First-principles data

Q: What does r²SCAN+rVV10 with HSE06 band edges give for $\mathrm{Va_{Se}}$ in tetragonal CdSe$_2$Zn (P$\bar{4}$m2) (growth conditions most conducive to defect formation) (remark: further charges may be stable)?
A: The charge-state +2 formation energy (E$_F$ at the VB maximum) is -0.13 eV, the charge-state +1 formation energy (E$_F$ at the VB maximum) is 0.97 eV and the charge-state 0 formation energy (E$_F$ at the VB maximum) is 1.48 eV.